Computed values

Task: estimate the r2SCAN+rVV10 result for Mg(BF4)3 (No. 176).
Answer: unit-cell volume (32 atoms) 363.5 Å³

Task: estimate the DFT-LDA result for CsRbCaCl4 (I4mm).
Answer: unit-cell volume 436.9 Å³ and number of formula units Z 2

Q: What does DFT (PBE) give for Ga4AsSb3 (Amm2)?
A: The cell volume (16 atoms) is 454.6 Å³ and the volume per atom is 28.41 Å³.

Task: estimate the PET-OMat-S+D3(BJ) (machine-learned potential) result for K3CuCr2O8 (No. 164).
Answer: unit cell volume (14 atoms) 204.9 Å³

Task: estimate the r2SCAN meta-GGA result for Ti2Ni2Rh2GaAl (No. 115).
Answer: conventional cell volume 106.5 Å³ and number of atoms in the cell 8

Task: estimate the r2SCAN+rVV10 result for Ni2RhAl (No. 123).
Answer: conventional cell volume 47.60 Å³ and number of atoms in the cell 4

Task: estimate the PET-OMat-S (machine-learned potential) result for InP (No. 36).
Answer: unit-cell volume (8 atoms) 211.6 Å³

Task: estimate the r2SCAN meta-GGA result for half-Heusler NbRuSb.
Answer: volume of the conventional unit cell (Z = 4) 233.9 Å³ and volume per atom 19.49 Å³

Task: estimate the rVV10 result for TiVS2Te2 (No. 187).
Answer: cell volume 136.2 Å³ and number of atoms in the cell 6

Task: estimate the r2SCAN+U result for Cr12O17S (No. 13).
Answer: unit-cell volume (Z = 2) 605.4 Å³

Q: What does DFT (PBE) give for LiBiS2 (No. 123)?
A: The conventional cell volume (4 atoms) is 87.45 Å³.

Q: What does r2SCAN meta-GGA give for V4Os2BeGa (No. 6)?
A: The unit cell volume (8 atoms) is 102.4 Å³ and the volume per atom is 12.80 Å³.